Simulation summary

monoclinic Nb2V2CN3 (P2/m) by AM05 -> N(E) within ~0.2 eV of E_F 0.459 states/eV per atom